Simulation summary

| formula | space group | method | result |
|---|---|---|---|
| hexagonal K₂NaZn₃P₃ | P-62m, #189 | rev-vdW-DF2 | unit cell volume 208.4 Å³; number of atoms in the cell 9 |
| orthorhombic BaLaCuS₂Se | Cmcm, #63 | vdW-DF2 | unit cell volume 692.6 Å³; number of atoms in the cell 24; volume per atom 28.86 Å³ |
| PbS | Cmcm | r2SCAN+rVV10 | unit cell volume (Z = 4) 207.1 Å³ |
| monoclinic Sr₂SnGaSi | Pm, #6 | BEEF-vdW | conventional cell volume (Z = 1) 143.2 Å³; volume per atom 28.64 Å³ |
| orthorhombic CONBr | Cmc2₁, #36 | r2SCAN+rVV10 | volume of the unit cell 284.2 Å³; number of atoms in the cell 16 |
| MgCdCl4 | C2/m | MACE-MPA-0+D3(BJ) (machine-learned potential) | unit cell volume 277.9 Å³; number of atoms in the cell 12 |
| tetragonal ordered Ba₀.₂₅Sr₀.₇₅TiO₃ | P4/mmm, #123 | r2SCAN | cell volume (20 atoms) 242.6 Å³ |
| trigonal WSiC₂ | P3m1, #156 | PBE | unit cell volume 93.20 Å³; number of atoms in the cell 8 |
| Al2InGaTe2Se2 | Pm | HSE06+D3 | unit cell volume 468.5 Å³; number of formula units Z 2 |
| Ag2HgSiSe2S2 | C2 | r2SCAN | volume of the conventional unit cell 381.9 Å³; number of atoms in the cell 16 |
| Y3Co2Si7 | Cmmm | r2SCAN | unit-cell volume (24 atoms) 395.0 Å³ |
| hexagonal NaCu₅S₃ | P6₃22, #182 | r2SCAN | cell volume 289.8 Å³; number of formula units Z 2 |
| tetragonal MgBeO₂ | I-42d, #122 | r2SCAN | volume of the conventional unit cell (16 atoms) 144.5 Å³ |
| tetragonal La₂Cu₄P₃ | I-4m2, #119 | vdW-DF3-opt2 | cell volume V (18 atoms) 317.0 Å³ |
| Ni2In-type Mg₂Sn | P6₃/mmc, #194 | r2SCAN | volume of the conventional unit cell 141.4 Å³; number of atoms in the cell 6; volume per atom 23.57 Å³ |
| cubic AuPF₆ | F-43m, #216 | r2SCAN | unit cell volume 459.5 Å³; number of formula units Z 4 |
| monoclinic CaGeB₂O₆ | C2/c, #15 | r2SCAN | unit cell volume 346.8 Å³; number of atoms in the cell 40; volume per atom 8.670 Å³ |
| hexagonal SrPtAs | P6₃/mmc, #194 | PBE | unit cell volume 145.2 Å³; number of formula units Z 2; volume per atom 24.19 Å³ |
| trigonal NbSSe | P3m1, #156 | PBE+D3(BJ) | unit cell volume (12 atoms) 230.9 Å³; volume per atom 19.24 Å³ |
| hexagonal Fe₂Al₅ | P6₃/mmc, #194 | r2SCAN | unit cell volume 390.0 Å³; number of atoms in the cell 28 |
| rhombohedral Ge₇S₃SeTe₃ | R3m, #160 | SevenNet-0 (machine-learned potential) | unit-cell volume (hexagonal axes) 1064 Å³; number of atoms in the cell 42; volume per atom 25.34 Å³ |
| orthorhombic Cs₂Pt₃Se₄ | Fmmm, #69 | HSEsol | unit cell volume (Z = 4) 1039 Å³ |
| cubic Pb₂FeCoO₆ | Fm-3m, #225 | PET-OMat-S (machine-learned potential) | unit cell volume (Z = 4) 468.2 Å³ |
| tetragonal Ru₄Zn₂AlGe | P4/mmm, #123 | SevenNet-l3i5 (machine-learned potential) | unit cell volume (8 atoms) 110.7 Å³ |
| NbN | Fm-3m | LDA | volume of the conventional unit cell 82.74 Å³; number of atoms in the cell 8; volume per atom 10.34 Å³ |
| triclinic Bi₄Sb₂S₂Te₇ | P1, #1 | rVV10 | unit cell volume 502.1 Å³; number of atoms in the cell 15 |
| Ni3Sn-type UPt₃ | - | PET-OMat-S (machine-learned potential) | unit-cell volume (8 atoms) 143.8 Å³ |
| tetragonal GaMoO₄F | P4/nmm, #129 | HSE06 | cell volume (Z = 2) 184.1 Å³; volume per atom 13.15 Å³ |
| orthorhombic In | Cmce, #64 | PBEsol | unit cell volume 226.3 Å³; number of atoms in the cell 8 |
| cubic Eu₃S₄ | I-43d, #220 | r2SCAN0 | volume of the conventional unit cell 630.3 Å³; number of atoms in the cell 28 |
| La5In3 | P63/mcm | PBE | unit-cell volume (16 atoms) 546.8 Å³ |
| La6BiSe8 | Fm-3m | MS-PBEl | cell volume 1808 Å³; number of formula units Z 4 |